First-principles data

Compound	Space group	Method	Net moment [μB/formula unit]
Mg2CoCuN2	Pmmm, No. 47	r²SCAN	0.00
CuInF6	R-3, No. 148	r2SCAN+U	0.00